Simulation summary

Li2CoCrO4 [R-3m] was studied in PBE+U, where its unit-cell volume (hexagonal axes) equals 206.6 Å³ and its number of atoms in the cell equals 24.